Simulation summary

AgInSnSe4 (I-4), (110) surface by r2SCAN+rVV10 → γ_surf 0.59 J/m²
AsSe₂ (C2/m, #12) by r²SCAN → total magnetic moment per atom 0.00 Bohr magnetons per atom
HfNi₁₂Zn₃ (P4/mmm, #123) by r²SCAN → volume 11.4 Å³/atom
Ge2ClF5 (I4mm) by HSE06 → effective mass of electrons 0.53 m_0
Ta₄Nb₅Au (P4/mmm, #123) by r²SCAN → CIELAB lightness L* 79, CIE a* 4, CIE 1976 b* coordinate 7, CIE 1976 a,b chroma 8
GdNpO₅ (C2/c, #15) by r²SCAN → minimum neptunium–oxygen bond distance d_min 1.88 Å, minimum gadolinium–oxygen bond distance d_min 2.28 Å
rhombohedral chromia(101̄1) with a cubic lanthanum monoselenide (100) overlayer by r2SCAN+rVV10 → shortest interatomic distance across the interface 2.13 Å, interface dipole -2.23 eV
La₄MnPdN₄ (Cmmm, #65) by HSE06 → total magnetic moment per atom 0.38 Bohr magnetons per atom
PaPuCl₅ (P2₁/m, #11) by r2SCAN+rVV10 shifted to the HSE06 gap → calculated absorption onset relative to the band gap 0.00 eV, α at 589 nm (direct transitions only) 7.1 per μm, ideal solar conversion efficiency of a 0.5 micron thick PV cell without phonon-assisted absorption 22.7 %
Zr₂Pt₂AlSb (I4̄2d, #122) by r2SCAN + spin-orbit coupling (remark: The undoped crystal's own electrons and holes change the coefficient by 10 μV/K or more up to 10¹⁸ per cm³ at 900 K, and the second set's often at heavier doping and lower temperature too. Those values hang on the gap, and on giving electrons and holes the same relaxation time. HSE06 gives these bands a gap of 1.33 eV) → intrinsic a-axis thermopower at 600 K -219 μV K⁻¹, intrinsic a-axis thermopower at 900 K -258 μV K⁻¹, thermopower S (undoped, c direction, 600 K) -448 μV K⁻¹, thermopower S (undoped, c direction, 900 K) -360 μV K⁻¹
Sr₃PdAl₃Si₂ (P6̄2m, #189) by r²SCAN → imaginary part of the interband dielectric function at 0.5 eV 12, imaginary part of the interband dielectric function at 0.75 eV 21, imaginary part of the interband dielectric function at 1 eV 30, imaginary part of the interband dielectric function at 1.25 eV 28, imaginary part of the interband dielectric function at 1.5 eV 19, imaginary part of the interband dielectric function at 2 eV 25
BaLa₂Se₄ (I4̄2d, #122) by r2SCAN+rVV10 and r2SCAN → centre wavenumber of the strongest Raman band 112 cm-1, area fraction of the most intense Raman line in per cent 37, Raman efficiency of the strongest peak 630 ×10⁻⁹ per cm per sr, total Raman scattering efficiency 1700 ×10⁻⁹ per cm per sr, directionally averaged high-frequency permittivity 7.45
BaYAgSe₃ (Cmcm, #63), silver antisite on the barium site (Ag_Ba), at the allowed chemical potentials that minimize its formation energy by r2SCAN+rVV10 with HSE06 band edges → E_form at the VBM (q = 0) 1.47 eV, E_form at the VBM (q = -1) 1.50 eV
Sc4Zr7Pb2B20 (P-6m2) by PBEsol → ΔHf -0.95 eV atom⁻¹
YSc₂Al₂N₅ (I4/mmm, #139) by HSE06 → calculated min. direct gap 1.115 eV, harmonic mean of the directional hole effective masses 0.354 m_0
Y₂Mn₃Ni (R3̄m, #166), double counting: fixed, bands: pbesol, kelvin: 600 by PBEsol+DMFT at 600 K with a fixed double counting, paramagnetic → charge gap of the paramagnetic DMFT solution 0.0 eV, DMFT long-time local moment along one axis in the paramagnetic state, maximum over sites 3.20 μB, largest DMFT instantaneous on-site magnetic moment (z component) 3.42 μB
Hf2WAl3 (R-3m), +1.5% uniaxial strain along [0001] by SG4 → average DOS within approximately ±0.2 eV of the Fermi level 0.646 states/eV per atom, strain-induced change in total energy 2.678 meV atom⁻¹, uniaxial stress (tension positive) 3.407 GPa
CoAlGe (Pnma, #62) by r²SCAN → spin polarisation at the Fermi level 6 %
ZrTa₂C (Cmmm, #65), +2% biaxial (001) strain at constant perpendicular cell length by HSE06 (remark: without LO-TO splitting) → top zone-centre optical mode 745 cm-1
ScCo₂NiC (P4/mmm, #123) by MGGAC → average DOS within approximately ±0.4 eV of the Fermi level 0.617 states/eV per atom
Pb4GeSe3Te2 (R3m), on the lattice of Pb4SnSe3Te2 by GFN1-xTB (tight binding) (remark: without LO-TO splitting) → top zone-centre optical mode 183 cm-1
ZrTiSi (I4/mmm, #139) by HSE06 → lowest optical-branch frequency at the BZ center (negative for an imaginary mode) 143.8 cm-1
BaPd₄SnP₂ (P4/mmm, #123) by r²SCAN → volume-normalized absorption cross section of a small nanosphere in water (400–700 nm) 27 μm²/μm³, volume-normalized absorption cross section of a small nanosphere in water (700–1350 nm) 6.4 μm²/μm³
In₂Ta₃Se₆ (P6̄m2, #187) by r2SCAN+rVV10 → minimum tantalum–selenium bond distance d_min 2.58 Å, minimum indium–selenium bond distance d_min 3.21 Å
MgAlGeN₃ (P2₁, #4) by r²SCAN → calculated energy gap 3.35 eV
Pu₂O₂S (P3̄m1, #164), ε_[0001] = +2.4%, uniaxial by optB88-vdW+U (remark: doubtful) → calculated energy gap 0.00 eV
AgBi₂F₈ (C2/m, #12) by r²SCAN → elastic constant C46 23.8 GPa
Ba₂CoNpO₆ (Fm3̄m, #225) by r2SCAN+U → Co quadrupolar coupling constant CQ (absolute value) 100 MHz, highest Co NQR frequency 21.5 MHz, principal EFG component Vzz at the O site 3.80 ×10²¹ V/m², electric field gradient asymmetry η at the oxygen nucleus 0.08, O quadrupolar coupling constant CQ (absolute value) 2.35 MHz, highest O NQR frequency 0.705 MHz
RbFeSeS (C2/m, #12) by r2SCAN+rVV10 → electron occupation of the 4p subshell per rubidium atom 6.0, Rb 4p-band center vs. VBM (occupied states) -10.88 eV, electron occupation of the 3d subshell per iron atom 6.3, Fe 3d-band center vs. VBM (occupied states) -3.65 eV, electron occupation of the 4p subshell per selenium atom 4.8, Se 4p-band center vs. VBM (occupied states) -2.30 eV
LaCrC2 (Amm2) by r²SCAN → ΔHf -0.17 eV atom⁻¹
Ca₂PN₃ (Cmce, #64) by r²SCAN → electron occupation of the 3p subshell per phosphorus atom 1.3, P 3p-band center vs. VBM (occupied states) -6.04 eV, electron occupation of the 2p subshell per nitrogen atom 4.6, N 2p-band center vs. VBM (occupied states) -2.64 eV
LaAg₃Zn₂ (Cmcm, #63) by r²SCAN → ρλ figure of merit along the worst transport axis 26.5 ×10⁻¹⁶ Ω m²